Calculated properties

r²SCAN+rVV10 run on hexagonal LaBr3 finished: La–Br nearest-neighbor distance = 3.10 Å
HSE06 run on PrGdZn2As2O2 (P4mm) (remark: 4f levels left out) finished: theoretical smallest direct band-gap energy E_g,dir = 1.67 eV